Computed values

Ca₂Fe₆P₅ (I4/mmm, #139) was studied in DFT (r2SCAN) (remark: metallic, and in good metals electrons carry most of the heat), where its bulk over shear modulus equals 1.76, its longitudinal sound speed equals 4.97 km/s, its transverse sound speed equals 2.82 km/s, its mean sound speed equals 3.14 km/s, its Debye temperature equals 376 K and its minimum lattice thermal conductivity equals 0.96 W/(m K). Within DFT (r2SCAN), LaCu₃Pd₄O₁₂ (Im3̄, #204) (remark: metallic, and in good metals electrons carry most of the heat) is found to have a bulk over shear modulus of 3.44, a longitudinal sound speed of 6.27 km/s, a transverse sound speed of 2.87 km/s, a mean sound speed of 3.24 km/s, a Debye temperature of 437 K and a minimum lattice thermal conductivity of 1.4 W/(m K). Within r²SCAN+U+rVV10, CrTa₂F₁₂ (P1̄, #2) is found to have a bulk over shear modulus of 1.72, a longitudinal sound speed of 2.75 km/s, a transverse sound speed of 1.57 km/s, a mean sound speed of 1.75 km/s, a Debye temperature of 218 K and a minimum lattice thermal conductivity of 0.58 W/(m K). CoIrGe4 (P4/mmm) was studied in DFT (r2SCAN) (remark: metallic, and in good metals electrons carry most of the heat), where its bulk over shear modulus equals 4.23, its longitudinal sound speed equals 4.53 km/s, its transverse sound speed equals 1.92 km/s, its mean sound speed equals 2.17 km/s, its Debye temperature equals 257 K and its minimum lattice thermal conductivity equals 0.74 W/(m K). Cu₂GaSe₃ (Imm2, #44) was studied in DFT (r2SCAN) (remark: metallic, and in good metals electrons carry most of the heat), where its bulk over shear modulus equals 2.84, its longitudinal sound speed equals 4.31 km/s, its transverse sound speed equals 2.11 km/s, its mean sound speed equals 2.37 km/s, its Debye temperature equals 255 K and its minimum lattice thermal conductivity equals 0.62 W/(m K). Within r²SCAN+rVV10, La₂CoN (Immm, #71) (remark: metallic, and in good metals electrons carry most of the heat) is found to have a bulk over shear modulus of 2.46, a longitudinal sound speed of 3.72 km/s, a transverse sound speed of 1.91 km/s, a mean sound speed of 2.14 km/s, a Debye temperature of 221 K and a minimum lattice thermal conductivity of 0.51 W/(m K). Pd5CuAg4 (P4/mmm) was studied in DFT (r2SCAN) (remark: metallic, and in good metals electrons carry most of the heat), where its bulk over shear modulus equals 3.29, its longitudinal sound speed equals 4.30 km/s, its transverse sound speed equals 2.00 km/s, its mean sound speed equals 2.25 km/s, its Debye temperature equals 269 K and its minimum lattice thermal conductivity equals 0.74 W/(m K). Sr₃Ga₂Ge₄ (C2/m, #12) was studied in DFT (r2SCAN) (remark: metallic, and in good metals electrons carry most of the heat), where its bulk over shear modulus equals 1.52, its longitudinal sound speed equals 4.24 km/s, its transverse sound speed equals 2.51 km/s, its mean sound speed equals 2.78 km/s, its Debye temperature equals 284 K and its minimum lattice thermal conductivity equals 0.61 W/(m K). Bi₅Ru₂O₁₂ (C2/m, #12) was studied in DFT (r2SCAN), where its bulk over shear modulus equals 2.67, its longitudinal sound speed equals 4.51 km/s, its transverse sound speed equals 2.25 km/s, its mean sound speed equals 2.53 km/s, its Debye temperature equals 309 K and its minimum lattice thermal conductivity equals 0.85 W/(m K). SrPt₂CuSi₂ (P3̄m1, #164) was studied in DFT (r2SCAN) (remark: metallic, and in good metals electrons carry most of the heat), where its bulk over shear modulus equals 3.19, its longitudinal sound speed equals 4.17 km/s, its transverse sound speed equals 1.96 km/s, its mean sound speed equals 2.21 km/s, its Debye temperature equals 250 K and its minimum lattice thermal conductivity equals 0.65 W/(m K). NaAg(NO₂)₂ (Fdd2, #43) was studied in DFT (r2SCAN), where its bulk over shear modulus equals 2.56, its longitudinal sound speed equals 3.45 km/s, its transverse sound speed equals 1.75 km/s, its mean sound speed equals 1.96 km/s, its Debye temperature equals 244 K and its minimum lattice thermal conductivity equals 0.67 W/(m K). Within DFT (r2SCAN), SrAu₂F₈ (I422, #97) is found to have a bulk over shear modulus of 2.50, a longitudinal sound speed of 2.92 km/s, a transverse sound speed of 1.49 km/s, a mean sound speed of 1.67 km/s, a Debye temperature of 195 K and a minimum lattice thermal conductivity of 0.51 W/(m K). Within DFT (r2SCAN), CaAuScSe3 (P21/m) is found to have a bulk over shear modulus of 2.35, a longitudinal sound speed of 3.72 km/s, a transverse sound speed of 1.94 km/s, a mean sound speed of 2.17 km/s, a Debye temperature of 228 K and a minimum lattice thermal conductivity of 0.53 W/(m K). MgTiPt₂ (P4/mmm, #123) was studied in DFT (r2SCAN) (remark: metallic, and in good metals electrons carry most of the heat), where its bulk over shear modulus equals 1.91, its longitudinal sound speed equals 4.70 km/s, its transverse sound speed equals 2.61 km/s, its mean sound speed equals 2.91 km/s, its Debye temperature equals 348 K and its minimum lattice thermal conductivity equals 0.89 W/(m K). Within DFT (r2SCAN), Sc₂Fe₃Ga₄ (Fmmm, #69) (remark: metallic, and in good metals electrons carry most of the heat) is found to have a bulk over shear modulus of 2.25, a longitudinal sound speed of 5.11 km/s, a transverse sound speed of 2.70 km/s, a mean sound speed of 3.02 km/s, a Debye temperature of 361 K and a minimum lattice thermal conductivity of 0.94 W/(m K). Within DFT (r2SCAN), ilmenite-type NaNbO₃ (R3̄, #148) is found to have a bulk over shear modulus of 2.00, a longitudinal sound speed of 5.84 km/s, a transverse sound speed of 3.20 km/s, a mean sound speed of 3.57 km/s, a Debye temperature of 454 K and a minimum lattice thermal conductivity of 1.2 W/(m K). Sr₄AlNbO₈ (P2₁/c, #14) was studied in DFT (r2SCAN), where its bulk over shear modulus equals 1.98, its longitudinal sound speed equals 5.80 km/s, its transverse sound speed equals 3.18 km/s, its mean sound speed equals 3.55 km/s, its Debye temperature equals 433 K and its minimum lattice thermal conductivity equals 1.1 W/(m K). Within DFT (r2SCAN), ScCo (Pm3̄m, #221) (remark: metallic, and in good metals electrons carry most of the heat) is found to have a bulk over shear modulus of 1.52, a longitudinal sound speed of 5.83 km/s, a transverse sound speed of 3.45 km/s, a mean sound speed of 3.82 km/s, a Debye temperature of 457 K and a minimum lattice thermal conductivity of 1.1 W/(m K). In experiments on it, the Debye temperature is 446 K (CsCl type, calorimetric, extrapolated to 0 K). Ti₂FeIr₂CuIn₂ (P4̄m2, #115) was studied in DFT (r2SCAN) (remark: metallic, and in good metals electrons carry most of the heat), where its bulk over shear modulus equals 3.41, its longitudinal sound speed equals 4.67 km/s, its transverse sound speed equals 2.14 km/s, its mean sound speed equals 2.42 km/s, its Debye temperature equals 289 K and its minimum lattice thermal conductivity equals 0.81 W/(m K). Ti₄PdAu (P4/mmm, #123) was studied in DFT (r2SCAN) (remark: metallic, and in good metals electrons carry most of the heat), where its bulk over shear modulus equals 2.72, its longitudinal sound speed equals 5.15 km/s, its transverse sound speed equals 2.56 km/s, its mean sound speed equals 2.87 km/s, its Debye temperature equals 336 K and its minimum lattice thermal conductivity equals 0.88 W/(m K). NbWSe4 (P-6m2) was studied in r²SCAN+rVV10 (remark: metallic, and in good metals electrons carry most of the heat), where its bulk over shear modulus equals 1.62, its longitudinal sound speed equals 3.44 km/s, its transverse sound speed equals 2.00 km/s, its mean sound speed equals 2.22 km/s, its Debye temperature equals 238 K and its minimum lattice thermal conductivity equals 0.54 W/(m K). Within r²SCAN+rVV10, Y4Bi3As (Cmmm) (remark: metallic, and in good metals electrons carry most of the heat) is found to have a bulk over shear modulus of 1.59, a longitudinal sound speed of 4.00 km/s, a transverse sound speed of 2.34 km/s, a mean sound speed of 2.60 km/s, a Debye temperature of 250 K and a minimum lattice thermal conductivity of 0.51 W/(m K). Mg₃Ni₂Sn₂ (R3̄m, #166) was studied in DFT (r2SCAN) (remark: metallic, and in good metals electrons carry most of the heat), where its bulk over shear modulus equals 2.60, its longitudinal sound speed equals 4.51 km/s, its transverse sound speed equals 2.28 km/s, its mean sound speed equals 2.55 km/s, its Debye temperature equals 291 K and its minimum lattice thermal conductivity equals 0.74 W/(m K). CeSi₂ (I4₁/amd, #141) was studied in DFT (r2SCAN) (remark: metallic, and in good metals electrons carry most of the heat), where its bulk over shear modulus equals 2.12, its longitudinal sound speed equals 4.94 km/s, its transverse sound speed equals 2.66 km/s, its mean sound speed equals 2.97 km/s, its Debye temperature equals 324 K and its minimum lattice thermal conductivity equals 0.77 W/(m K).